Simulation summary

| compound | symmetry | method | remark | result |
|---|---|---|---|---|
| Mo2MnSi | Fm-3m | MACE-MPA-0 (machine-learned potential) | not the ground state | unit cell volume (Z = 4) 214.4 Å³ |
| Ga5P2As2Sb | R3m | SevenNet-0 (machine-learned potential) | - | unit-cell volume (hexagonal axes) 706.0 Å³; number of atoms in the cell 30 |